Calculated properties

ordered CdTe0.25Se0.75 (space group P-43m, No. 215), temperature: 300 / Boltzmann equation in r2SCAN+rVV10 / average lattice thermal conductivity at 300 K (r2SCAN+rVV10) 3.8 W/mK / smallest eigenvalue of the κ_L tensor at 300 K (r2SCAN-BTE) 3.85 W/mK / lattice thermal conductivity anisotropy ratio κ_max/κ_min at 300 K (BTE, r2SCAN) 1.00 / average relative linewidth ⟨Γ/ω⟩ at 300 K from the r2SCAN phonon Boltzmann equation 2.86 % / relative coherence contribution to the lattice thermal conductivity at 300 K (BTE, r2SCAN) 3.46 %